[DFT (r2SCAN)] PuCrH9 (space group P-6m2): FM stabilisation energy against the most favourable competing order = -31.2 meV per magnetic atom
[r2SCAN+U] tetragonal CoLa2O4 (space group I4/mmm): FM stabilisation energy against the most favourable competing order = -104 meV per magnetic atom
[r2SCAN+U] orthorhombic Fe2Ba3O7 (space group Cmce): FM stabilisation energy against the most favourable competing order = 1 meV per magnetic atom
[DFT (r2SCAN)] tetragonal U2BC2 (space group I4/mmm): FM stabilisation energy against the most favourable competing order = -36 meV per magnetic atom
[r2SCAN+U] orthorhombic FeLi2O3 (space group Fdd2): FM stabilisation energy against the most favourable competing order = -9 meV per magnetic atom
[DFT (r2SCAN)] monoclinic TiCuLa2O6 (space group P21/c): FM stabilisation energy against the most favourable competing order = -110 meV per magnetic atom
[DFT (r2SCAN)] rhombohedral PtCo3O6 (space group R3): FM stabilisation energy against the most favourable competing order = 58 meV per magnetic atom
[r2SCAN+U] triclinic ferric orthophosphate (space group P1): FM stabilisation energy against the most favourable competing order = -17 meV per magnetic atom
[r2SCAN+U+rVV10] Rb2NiFeCl6 (space group P4/mmm): FM stabilisation energy against the most favourable competing order = -100 meV per magnetic atom
[r2SCAN+U] monoclinic VCuF8 (space group C2/m): FM stabilisation energy against the most favourable competing order = -144 meV per magnetic atom
[DFT (r2SCAN)] hexagonal Cu3Mn3GeAs2 (space group P-62m): FM stabilisation energy against the most favourable competing order = -150 meV per magnetic atom
[DFT (r2SCAN)] MnCo4P (space group Cmcm): FM stabilisation energy against the most favourable competing order = 57 meV per magnetic atom
[DFT (r2SCAN)] orthorhombic FeEuC2 (space group Amm2): FM stabilisation energy against the most favourable competing order = -132 meV per magnetic atom
[r2SCAN+rVV10] orthorhombic FeMgCsSe3 (space group Cmcm): FM stabilisation energy against the most favourable competing order = -220 meV per magnetic atom
[r2SCAN+U] Ac2CoMnO6 (space group C2/m): FM stabilisation energy against the most favourable competing order = 36 meV per magnetic atom
[DFT (r2SCAN)] orthorhombic V2RhO5F (space group Pmn21) (remark: the magnetic order is undecided): FM stabilisation energy against the most favourable competing order = 3 meV per magnetic atom
[DFT (PBE)] monoclinic titanium(III) borate (space group C2/c): FM stabilisation energy against the most favourable competing order = -24 meV per magnetic atom
[DFT (r2SCAN)] LiCo3Rh4 (space group Im-3m): FM stabilisation energy against the most favourable competing order = 206 meV per magnetic atom
[DFT (r2SCAN)] orthorhombic Co2GdB6 (space group Immm): FM stabilisation energy against the most favourable competing order = -4 meV per magnetic atom
[r2SCAN+U] monoclinic trivanadium pentoxide (space group Cc): FM stabilisation energy against the most favourable competing order = -5.5 meV per magnetic atom
[r2SCAN+U] orthorhombic CrCs2O3 (space group Cmcm): FM stabilisation energy against the most favourable competing order = -79.4 meV per magnetic atom
[DFT (r2SCAN)] La2Mn2GaGe3 (space group I-4m2): FM stabilisation energy against the most favourable competing order = -105 meV per magnetic atom
[r2SCAN+rVV10] orthorhombic TcVI6 (space group Fdd2): FM stabilisation energy against the most favourable competing order = -154 meV per magnetic atom
[DFT (r2SCAN)] orthorhombic Pd2CuNa6O6 (space group Immm): FM stabilisation energy against the most favourable competing order = -2 meV per magnetic atom